1. BeIn2Se4 (I-42m), at 600 K: r2SCAN+rVV10 κL ∥ a (within one 100 nm grain) 1.8 W/(m·K), intragrain lattice thermal conductivity along b for a grain size of 100 nm 1.8 W/(m·K), lattice thermal conductivity along the c axis within a single 100 nm grain 2.2 W/(m·K)
2. Rb3La2HoTe6 (C2/m): r2SCAN+rVV10 shortest Ho–Te bond length 3.10 Å, shortest La–Te bond length 3.23 Å, shortest Rb–Te bond length 3.61 Å